Calculated properties

At the Eliashberg theory (on r²SCAN's linear response, with PBEsol's spin-orbit correction) level, TaNiPt2 [No. 59] shows a Sommerfeld constant from r2SCAN with any spin-orbit coupling correction included of 5.89 mJ/(mol K²), an anisotropic Eliashberg T_c (r2SCAN, with any spin-orbit correction) of 0.0 K, a λ of 0.272, a T_c (iso. Eliashberg, r2SCAN, incl. any SOC correction) of 0.0 K, an electron–phonon coupling constant times mean square phonon energy (r2SCAN, including any spin–orbit correction) of 81 meV² and an Allen–Dynes logarithmic average frequency of 15.2 meV.